Task: estimate the r²SCAN result for PtLuGe [Pnma].
Answer: hardening of the highest Raman-active phonon for 1% linear compression 11.9 cm⁻¹